Simulation summary

Cu3Co3Te2O16 (P1, No. 1) | r²SCAN+U | total spin moment M_spin with spin–orbit coupling (SOC): 1.00 μB per formula unit
La3Pt6Ga2 (Im-3m) | DFT (r2SCAN) | total spin moment M_spin with spin–orbit coupling (SOC): 0.72 μB per formula unit
La5Ga2Sn (I4/mcm, No. 140) | DFT (r2SCAN) | total spin moment M_spin with spin–orbit coupling (SOC): 0.41 μB per formula unit
La6GeSb2 (Amm2, No. 38) | r²SCAN+rVV10 | total spin moment M_spin with spin–orbit coupling (SOC): 2.05 μB per formula unit
Hf2TiCo2Pd2As4 (Pm, No. 6) | DFT (r2SCAN) | total spin moment M_spin with spin–orbit coupling (SOC): 1.40 μB per formula unit
Co3TeO8 (C2/c) | r²SCAN+U+rVV10 | total spin moment M_spin with spin–orbit coupling (SOC): 1.00 μB per formula unit
La4CuTe3 (P2/c, No. 13) | r²SCAN+rVV10 | total spin moment M_spin with spin–orbit coupling (SOC): 0.56 μB per formula unit
Sc5GaSb3 (Pnma, No. 62) | DFT (r2SCAN) | total spin moment M_spin with spin–orbit coupling (SOC): 0.66 μB per formula unit
Ba8PdAu3 (R-3m, No. 166) | r²SCAN+rVV10 | total spin moment M_spin with spin–orbit coupling (SOC): 0.30 μB per formula unit
Ca2MgSn2 (P4/mbm, No. 127) | DFT (r2SCAN) | total spin moment M_spin with spin–orbit coupling (SOC): 0.39 μB per formula unit
Ca6IrZn (Amm2, No. 38) | DFT (r2SCAN) | total spin moment M_spin with spin–orbit coupling (SOC): 0.22 μB per formula unit
Ba6Sr3Pt (Cmcm, No. 63) | DFT (r2SCAN) | total spin moment M_spin with spin–orbit coupling (SOC): 0.08 μB per formula unit
Ba6IrO (P-31m, No. 162) | r²SCAN+rVV10 | total spin moment M_spin with spin–orbit coupling (SOC): 0.39 μB per formula unit
Ti3TaSn2 (Cmmm, No. 65) | DFT (r2SCAN) | total spin moment M_spin with spin–orbit coupling (SOC): 0.73 μB per formula unit
Ag5Bi2F12 (C2/m) | DFT (r2SCAN) | total spin moment M_spin with spin–orbit coupling (SOC): 0.98 μB per formula unit
La4GeCBi (Cmcm) | DFT (r2SCAN) | total spin moment M_spin with spin–orbit coupling (SOC): 0.36 μB per formula unit